{"compound": "C₉Si₇", "space_group": "Pm, No. 6", "method": "GFN1-xTB (tight binding)", "cell volume (Z = 1) [Å³]": 170.8, "volume per atom [Å³]": 10.68}
{"compound": "perovskite BiO₃Sr", "method": "GGA-PBEsol", "cell volume (Z = 4) [Å³]": 306.8, "volume per atom [Å³]": 15.34}
{"compound": "YIn3", "space_group": "P63/mmc", "method": "PET-MAD-S 1.6 (machine-learned potential)", "cell volume [Å³]": 198.0, "number of atoms in the cell": 8}
{"compound": "TiVSi2", "space_group": "Cmmm", "method": "GGA-PBE", "cell volume [Å³]": 110.5, "number of formula units Z": 2}
{"compound": "CuGeZn₂", "space_group": "P6₃/mmc, No. 194", "method": "OFR2", "cell volume [Å³]": 119.3, "number of atoms in the cell": 8}
{"compound": "LaNbO4", "space_group": "P-4m2", "method": "SevenNet-l3i5 (machine-learned potential)", "cell volume (Z = 1) [Å³]": 77.40}
{"compound": "FO₅Sb₃Zn", "space_group": "Cc, No. 9", "method": "r2SCAN+U+rVV10", "cell volume [Å³]": 600.8, "number of formula units Z": 4}
{"compound": "S₂SeZr", "space_group": "P2₁/m, No. 11", "method": "r2SCAN+rVV10", "cell volume (8 atoms) [Å³]": 173.4}
{"compound": "TaAu", "space_group": "P4/nmm", "method": "PET-OMAD-S (machine-learned potential)", "cell volume [Å³]": 68.67, "number of formula units Z": 2}
{"compound": "Ca₂Co₃O₈", "space_group": "C2/m, No. 12", "method": "GGA-PBEsol", "cell volume (Z = 2) [Å³]": 284.6, "volume per atom [Å³]": 10.95}
{"compound": "CaLa₂O₆Sn", "space_group": "R-3, No. 148", "method": "r²SCAN", "cell volume (hexagonal axes) [Å³]": 434.7, "number of atoms in the cell": 30}
{"compound": "ClF₂Na", "space_group": "P6₃/mmc, No. 194", "method": "GGA-PBEsol", "cell volume [Å³]": 135.9, "number of formula units Z": 2}
{"compound": "Al₇Au₃Gd", "space_group": "R-3c, No. 167", "method": "MACE-MPA-0 (machine-learned potential)", "cell volume (hexagonal axes, Z = 6) [Å³]": 1205}
{"compound": "F₃InZn", "space_group": "Pm-3m, No. 221", "method": "r²SCAN", "cell volume (5 atoms) [Å³]": 69.75}
{"compound": "AlBBe₄N₂", "space_group": "R-3m, No. 166", "method": "GGA-PBE", "cell volume (hexagonal axes, 24 atoms) [Å³]": 181.7}
{"compound": "Cd₂HgSe₃", "space_group": "P3m1, No. 156", "method": "LDA", "cell volume [Å³]": 162.9, "number of atoms in the cell": 6}
{"compound": "HgCd2SeTe2", "space_group": "P3m1", "method": "GGA-PBEsol", "cell volume [Å³]": 194.1, "number of formula units Z": 1}
{"compound": "Pa₂ScTe₆Tl₃", "space_group": "C2/m, No. 12", "method": "r2SCAN+rVV10", "cell volume (Z = 2) [Å³]": 795.1}
{"compound": "NaO₆W₂", "space_group": "P-4m2, No. 115", "method": "r²SCAN", "cell volume (Z = 4) [Å³]": 543.6, "volume per atom [Å³]": 15.10}
{"compound": "SiC", "space_group": "P-6m2", "method": "LDA", "cell volume [Å³]": 17.80, "number of formula units Z": 1}
{"compound": "Bi₄S₃Te₃", "space_group": "C2/m, No. 12", "method": "r2SCAN+D3(BJ)", "cell volume [Å³]": 627.6, "number of formula units Z": 2}
{"compound": "CoOsSi₄", "space_group": "Cmce, No. 64", "method": "GGA-PBE", "cell volume [Å³]": 661.4, "number of formula units Z": 8}
{"compound": "I₅Li₂Rb₃", "space_group": "Immm, No. 71", "method": "r2SCAN+D3(BJ)-ATM", "cell volume [Å³]": 755.3, "number of formula units Z": 2, "volume per atom [Å³]": 37.76}
{"compound": "CGeSnV", "space_group": "P3m1, No. 156", "method": "PET-OMat-S (machine-learned potential)", "cell volume [Å³]": 74.47, "number of atoms in the cell": 4}